DFT results

When Fe7CoN2 [#225] is calculated with r²SCAN, the field gradient Vzz (Co) is 0.00 ×10²¹ V/m² and the field gradient Vzz (N) is 0.00 ×10²¹ V/m².
When Sr2PdCuAl4 [#38] is calculated with r²SCAN, the field gradient Vzz (Pd) is 6.77 ×10²¹ V/m², the field gradient's asymmetry (Pd) is 0.25, the quadrupole coupling size (Pd) is 108 MHz, the highest NQR line (Pd) is 32.0 MHz, the field gradient Vzz (Cu) is -1.92 ×10²¹ V/m² and the field gradient's asymmetry (Cu) is 0.96.
When BaGeF6 [#148] is calculated with r²SCAN, the field gradient Vzz (Ba) is 2.59 ×10²¹ V/m², the field gradient's asymmetry (Ba) is 0.00, the quadrupole coupling size (Ba) is 14.8 MHz, the highest NQR line (Ba) is 7.39 MHz, the field gradient Vzz (Ge) is -1.14 ×10²¹ V/m² and the field gradient's asymmetry (Ge) is 0.00.
We ran r²SCAN+rVV10 on KPd2Se3 [#166] and found that its field gradient Vzz (K) is -1.29 ×10²¹ V/m², its field gradient's asymmetry (K) is 0.00, its quadrupole coupling size (K) is 1.88 MHz, its highest NQR line (K) is 0.939 MHz, its field gradient Vzz (Se) is -7.52 ×10²¹ V/m² and its field gradient's asymmetry (Se) is 0.57.
We ran r²SCAN on Y2ScSi2 [#127] and found that its field gradient Vzz (Y) is 2.97 ×10²¹ V/m², its field gradient's asymmetry (Y) is 0.23, its field gradient Vzz (Sc) is 2.58 ×10²¹ V/m², its field gradient's asymmetry (Sc) is 0.00, its quadrupole coupling size (Sc) is 13.7 MHz and its highest NQR line (Sc) is 2.94 MHz.
We ran r²SCAN+U on Na4LiCoF8 [Cmmm] and found that its field gradient Vzz (Na) is -0.90 ×10²¹ V/m², its field gradient's asymmetry (Na) is 0.70, its quadrupole coupling size (Na) is 2.27 MHz, its highest NQR line (Na) is 1.22 MHz, its field gradient Vzz (Li) is -0.24 ×10²¹ V/m² and its field gradient's asymmetry (Li) is 0.46.
We ran r²SCAN on La2HfCo [#62] and found that its field gradient Vzz (La) is 9.47 ×10²¹ V/m², its field gradient's asymmetry (La) is 0.91, its quadrupole coupling size (La) is 47.1 MHz, its highest NQR line (La) is 9.21 MHz, its field gradient Vzz (Hf) is -19.2 ×10²¹ V/m² and its field gradient's asymmetry (Hf) is 0.24.
When VSiP [#12] is calculated with r²SCAN, the field gradient Vzz (V) is -2.00 ×10²¹ V/m², the field gradient's asymmetry (V) is 0.11, the quadrupole coupling size (V) is 2.51 MHz, the highest NQR line (V) is 0.537 MHz, the field gradient Vzz (Si) is -0.77 ×10²¹ V/m² and the field gradient's asymmetry (Si) is 0.25.
We ran r²SCAN on Ba4SnP [P4/mmm] and found that its field gradient Vzz (Ba) is -1.27 ×10²¹ V/m², its field gradient's asymmetry (Ba) is 0.18, its quadrupole coupling size (Ba) is 7.22 MHz, its highest NQR line (Ba) is 3.63 MHz, its field gradient Vzz (Sn) is -0.33 ×10²¹ V/m² and its field gradient's asymmetry (Sn) is 0.00.
We ran r²SCAN on Mg8RhAu2 [#12] and found that its field gradient Vzz (Rh) is -2.35 ×10²¹ V/m² and its field gradient's asymmetry (Rh) is 0.16.
When C15H16BrNO5 [P-1] is calculated with r²SCAN+rVV10, the field gradient Vzz (N) is -3.38 ×10²¹ V/m², the field gradient's asymmetry (N) is 0.13, the quadrupole coupling size (N) is 1.67 MHz, the highest NQR line (N) is 1.31 MHz, the field gradient Vzz (Br) is 72.3 ×10²¹ V/m² and the field gradient's asymmetry (Br) is 0.08.
When MgCo4Ga5 [P4/mmm] is calculated with r²SCAN, the field gradient Vzz (Mg) is 0.30 ×10²¹ V/m², the field gradient's asymmetry (Mg) is 0.00, the quadrupole coupling size (Mg) is 1.46 MHz and the highest NQR line (Mg) is 0.437 MHz.
We ran r²SCAN+rVV10 on Ba3CaU2S9 [#164] and found that its field gradient Vzz (Ca) is -0.142 ×10²¹ V/m², its field gradient's asymmetry (Ca) is 0.00, its quadrupole coupling size (Ca) is 0.140 MHz and its highest NQR line (Ca) is 0.030 MHz.
When CoRhPt2 [#65] is calculated with r²SCAN, the field gradient Vzz (Co) is -2.17 ×10²¹ V/m², the field gradient's asymmetry (Co) is 0.92, the quadrupole coupling size (Co) is 22.0 MHz, the highest NQR line (Co) is 4.29 MHz, the field gradient Vzz (Rh) is 1.76 ×10²¹ V/m² and the field gradient's asymmetry (Rh) is 0.77.
We ran r²SCAN on cubic Laves phase DyAl2 and found that its field gradient Vzz (Dy) is 0.00 ×10²¹ V/m², its field gradient Vzz (Al) is 1.17 ×10²¹ V/m², its field gradient's asymmetry (Al) is 0.00, its quadrupole coupling size (Al) is 4.15 MHz and its highest NQR line (Al) is 1.24 MHz.
We ran r²SCAN on LaMgGa2Al2 [#164] and found that its field gradient Vzz (La) is -2.87 ×10²¹ V/m², its field gradient's asymmetry (La) is 0.00, its quadrupole coupling size (La) is 14.3 MHz, its highest NQR line (La) is 3.06 MHz, its field gradient Vzz (Mg) is -0.43 ×10²¹ V/m² and its field gradient's asymmetry (Mg) is 0.00.